[r2SCAN+rVV10 shifted to the HSE06 gap] Ag4TiTe4 (I-42m, no. 121): static refractive index n(0) = 3.06, ε_inf = 9.36, index of refraction at 589 nm = 4.36, long-wavelength birefringence = 0.021, birefringence value (Δn) at λ = 589 nm = 0.144, absorption threshold for vertical transitions at α = 1 μm⁻¹ = 1.94 eV
[r2SCAN] Y5AuIn4 (P4/mmm): saturation magnetization = 0.004 T, spin polarisation at the Fermi level = 3 %
[r2SCAN] MoRuB (Pnma): ⟨q_Bader⟩(Mo) = 0.80 e, ⟨q_Bader⟩(Ru) = -0.36 e, ⟨q_Bader⟩(B) = -0.44 e
[r2SCAN] Cs3NaTc2O8 (C2/m, no. 12): hole eff. mass (b direction) = 7.8 m₀, hole mass 2° off the c-axis = 27 m₀, hole effective mass at 2° from the normal to the bc plane = 39 m₀
[r2SCAN+U] Fe14O15 (P-1, no. 2), 300 K: median MFP of heat-carrying phonons = 41 nm, v_median of heat-carrying phonons = 3.2 km/s, median lifetime of the phonons responsible for heat conduction = 10 ps
[r2SCAN] Cu5AlGe (P4/mmm, no. 123): bulk modulus K = 131 GPa
[r2SCAN] PdCuAgAu (P4mm, no. 99): volume-specific absorption cross-section σ_abs/V of a small sphere in H₂O (400–700 nm) = 23 μm²/μm³, volume-specific absorption cross-section σ_abs/V of a small sphere in H₂O (700–1350 nm) = 4.1 μm²/μm³
[r2SCAN] SrHgO2 (R-3m, no. 166), 300 K: lattice thermal conductivity = 12 W/(m·K), lattice thermal conductivity κ_l in the absence of isotopic disorder = 12 W/(m·K), κ_L at 100 nm grain size = 6.4 W/(m·K), lattice heat diffusivity = 6.7 mm²/s, volumetric heat capacity at constant volume = 1.76 MJ/(m³ K), heat-capacity-weighted anharmonic linewidth (% of frequency) = 2.3
[r2SCAN+rVV10] LaAtCl2 (P21/m): ΔE(VB1–VB2) = 0.10 eV
[r2SCAN] Ag5ScSe4 (C2/m, no. 12): bulk/shear modulus ratio = 4.60, speed of longitudinal sound waves = 3.42 km/s, shear sound velocity = 1.40 km/s, Debye-averaged speed of sound = 1.59 km/s, θ_Debye = 171 K, minimum lattice thermal conductivity κ_min = 0.45 W/(m·K)
[r2SCAN] Ce3Ru4Al12 (P63/mmc, no. 194): Ce 5d partial density of states at the Fermi level per eV per Ce atom = 0.47, Ce 4f partial density of states at the Fermi level per eV per Ce atom = 1.27, Ru 4d partial density of states at the Fermi level per eV per Ru atom = 0.24, Al 3p partial density of states at the Fermi level per eV per Al atom = 0.13
[r2SCAN] Ni4IrPd3 (I4/mmm, no. 139): bulk resistivity times mean free path along the axis where the product is largest = 11.4 ×10⁻¹⁶ Ω m², charge-current spin polarization P_j = 44 %
[r2SCAN] Heusler YAg2In: Eliashberg coupling constant λ = 0.39, proportion of the total e-ph coupling strength λ carried by the three lowest-lying branches = 56 %, SC transition temperature (Tc) = 0.12 K, superconducting Tc from anisotropic theory = 0.13 K, superconducting transition temperature from the McMillan formula = 0.14 K, Allen-Dynes superconducting critical temperature = 0.14 K
[r2SCAN+rVV10 shifted to the HSE06 gap] C26H28O2S4 (P-1, no. 2): computed E_onset − E_g = 0.00 eV, direct-transition absorption coefficient α(589 nm) = 0.00 per μm, ideal solar cell efficiency for a 0.5 μm thick absorber with direct absorption only = 24.1 %
[r2SCAN] LaMg2PtSn (I4mm): magnitude of C_Q(Mg) = 4.41 MHz, highest Mg NQR frequency = 1.24 MHz, zz component of the Sn electric-field-gradient tensor in its principal axis system = 8.60 ×10²¹ V/m², asymmetry parameter of the electric field gradient at Sn = 0.00
[r2SCAN with HSE06 band edges] Mg2Ge3O8 (C2/m, no. 12), aluminum substitutional on germanium (Al(Ge)), position 2a, x/a = 0, y/b = 0, z/c = 0 (remark: further charges may be stable): zero-phonon energy for electron capture at a centre of charge 0 = 3.78 eV, Franck–Condon relaxation energy on electron trapping by the 0 charge state = 1.49 eV, average vibrational quantum for electron capture by a centre of charge 0 = 66 meV, lower limit on the Huang–Rhys factor for electron capture by a center of charge 0 = 22.5, classical barrier height E_b for radiationless electron capture at defect charge 0 = 0.88 eV, emission peak energy for radiative electron capture in charge state 0 = 2.29 eV
[r2SCAN] BaAl2GeSi (P3m1, no. 156): imaginary part of the interband dielectric function at 0.5 eV = 1.1, imaginary part of the interband dielectric function at 0.75 eV = 0.90, imaginary part of the interband dielectric function at 1 eV = 8.0, imaginary part of the interband dielectric function at 1.25 eV = 13, imaginary part of the interband dielectric function at 1.5 eV = 10, imaginary part of the interband dielectric function at 2 eV = 8.5
[r2SCAN+rVV10] Sb (0001) in contact with Ni2Si (100): work of separation (WoS) = 1.46 J/m², effective work of adhesion min(W_sep, 2γ_metal) = 0.60 J/m², Young contact angle θ_Y = 0 °, separation between the metal and substrate slabs = 1.92 Å
[r2SCAN] VCo2Ir (P4/mmm): imaginary part of the interband dielectric function at 3 eV = 27, imaginary part of the interband dielectric function at 5 eV = 7.6
[r2SCAN] SrInYO4 (Pnma, no. 62), randomly substituted solid solution: enthalpy of formation = -2.92 eV per atom
[SCAN+rVV10] BaAsO3 (Fm-3m): m_e* = 0.24 m₀
[LDA] HfNb2 (Cmmm), on the lattice of TaNb2: D(E) averaged from about 0.2 eV below to about 0.2 eV above E_F = 1.403 states/eV per atom
[vdW-DF3-opt2] Hg2Be4S3Se3 (P3m1, no. 156): enthalpy of formation = -0.64 eV per atom
[r2SCAN] LiNd2HO3 (Immm, no. 71), 300 K: v_median of heat-carrying phonons = 3.4 km/s